Simulation summary

## NaPbAcCl$_{6}$ (sodium lead actinium chloride) (space group P4$_{2}$nm, #102)
r2SCAN+rVV10 results
heat of formation: -2.17 eV atom⁻¹

## Fe2TaIn (space group Fm-3m)
r²SCAN results
magnitude of the Fe spin magnetic moment with spin-orbit coupling: 2.34 μ_B

## BaPdS$_{2}$ (barium palladium sulfide) (space group Cmcm, #63), (110) surface, Ba termination above S
r2SCAN+rVV10 results
azimuthally averaged tensile surface stress: 0.6 N/m

## Au-Ag-Ga compound Au$_{2}$AgGa (space group P2$_{1}$/c, #14)
r²SCAN results
Au–Ga nearest-neighbor distance: 2.62 Å
Ag–Ga nearest-neighbor distance: 2.76 Å

## Pr4As3 (space group I-43d)
r2SCAN+rVV10 results
11 component of the elastic stiffness tensor in Voigt notation: 136 GPa
12 component of the elastic stiffness tensor in Voigt notation: 43.4 GPa
44 component of the elastic stiffness tensor in Voigt notation: 28.1 GPa

## SrY7 (space group Fm-3m)
r²SCAN results
plasma frequency: 1.58 eV
root-mean-square Fermi velocity: 2.05 ×10⁵ m/s
bulk resistivity × electron mean free path: 46.2 ×10⁻¹⁶ Ω m²

## Tl$_{2}$CdZnF$_{6}$ (thallium cadmium zinc fluoride) (space group P4/mmm, #123), at 8 GPa
r²SCAN results
a-axis lattice constant: 4.177 Å
c: 8.219 Å
crystal density: 8.112 g/cm^3
average distance from each atom to its closest neighbor: 2.190 Å
min. F–1NN distance: 1.906 Å
longest center-to-vertex distance in the F coordination polyhedron: 2.089 Å

## LaCo$_{12}$B$_{6}$ (lanthanum cobalt boride) (space group R$\bar{3}$m, #166)
r2SCAN+SOC results
m$_{L}$(La) with spins along the c direction: -0.003 μ_B

## LiInMo$_{3}$O$_{8}$ (lithium indium molybdenum oxide) (space group P3m1, #156), Li$_{In}$ defect
r2SCAN with HSE06 band edges results
remark: further charges may be stable
unpaired electron number in the q = -1 state: 1
unpaired electron number in the q = -2 state: 0.00

## TaNb$_{2}$Se$_{4}$ (tantalum niobium selenide) (space group C2/m, #12)
r²SCAN results
average Bader charge of Ta: 1.54 e
average Bader charge of Nb: 1.18 e
average Bader charge of Se: -0.98 e

## MgSe2O6F2 (space group P-3)
r2SCAN+rVV10 results
modulus of rigidity (G): 16.9 GPa
elastic modulus (E): 40.6 GPa
Poisson's ratio (μ): 0.20
crystal density: 3.35 g/cm^3
bulk modulus (K): 22.4 GPa
universal anisotropy index A^U: 1.2

## Zr2Nb2Ru (space group I4/mmm)
r²SCAN results
mean Bader atomic volume of zirconium: 15.0 Å³
mean Bader atomic volume of niobium: 19.9 Å³
mean Bader atomic volume of ruthenium: 23.2 Å³

## Dy-Ni-Al compound Dy$_{3}$Ni$_{6}$Al$_{2}$ (space group Im$\bar{3}$m, #229), V$_{Dy}^{×}$ defect, Dy-rich regime
r²SCAN results
unrelaxed defect formation energy: 3.52 eV

## tetragonal LaOF
r²SCAN results
electron eff. mass (ab plane): 2.5 m_e
electron effective mass along c: 8.3 m_e

## Mn-Co-Al compound Mn$_{4}$CoAl$_{5}$ (space group P4/mmm, #123), +0.5% isotropic strain within the (001) plane
PBEsol+DMFT results
largest screened d-shell local moment in the paramagnetic phase: 2.556 μ_B
maximum equal-time d-shell moment: 2.962 μ_B

## Sr2ScInTe5 (space group Cmc21)
r2SCAN+rVV10 results
11 component of the elastic stiffness tensor in Voigt notation: 75.4 GPa
12 component of the elastic stiffness tensor in Voigt notation: 18.3 GPa
13 component of the elastic stiffness tensor in Voigt notation: 25.6 GPa
22 component of the elastic stiffness tensor in Voigt notation: 54.9 GPa
23 component of the elastic stiffness tensor in Voigt notation: 26.3 GPa
33 component of the elastic stiffness tensor in Voigt notation: 53.1 GPa

## La3Pt8Ga3 (space group C2/m)
r²SCAN results
CIELAB lightness: 78
a* value: 2
b* coordinate in CIELAB colour space: 2
CIELAB chroma C*: 3

## K-Hg compound KHg (space group P$\bar{1}$, #2)
r²SCAN results
visible light transmission (VLT) through a 10 nm film: 80 %
hyperbolic bandwidth: 0.00 eV
average interband ε₂ between 800 and 2500 nm: 21

## Heusler InNi$_{2}$Zr
r²SCAN results
frequency of the lowest Γ-point optical mode (negative values denote imaginary frequencies): 98.95 cm-1

## Zr-Co-Zn compound ZrCo$_{4}$Zn (space group F$\bar{4}$3m, #216), (110) surface, a half-occupied layer of Co termination above ZrCo$_{2}$Zn
r²SCAN results
magnetization integrated within the sphere around each topmost Co atom: 1.90 μ_B
magnetization integrated within the sphere around each topmost Zr atom: 0.35 μ_B

## C$_{12}$H$_{12}$Cu$_{2}$N$_{8}$ (space group P2$_{1}$/c, #14)
r2SCAN+rVV10 results
m$_{h}$* at 11° from [10$\bar{1}$]: 9.6 m_e
effective mass of holes in the b direction: 15 m_e

## Pd-Cu-Au compound Pd$_{3}$Cu$_{12}$Au (space group P4/mmm, #123)
r²SCAN results
first-neighbor distance r(Cu–Cu): 2.59 Å
Pd–Cu nearest-neighbor distance: 2.59 Å
Cu–Au nearest-neighbor distance: 2.61 Å

## C$_{12}$H$_{33}$F$_{12}$N$_{6}$NaO$_{12}$Si$_{2}$ (space group P$\bar{1}$, #2)
r2SCAN+rVV10 results
bulk elastic modulus: 30 GPa

## polar orthorhombic HfO$_{2}$ (space group Pca2$_{1}$, #29), (Zr$_{Hf}$ + F$_{O}$) complex
HSE06 results
E(0/+) - E$_{VBM}$: 5.32 eV
E$_{CBM}$ - E(0/+): 0.77 eV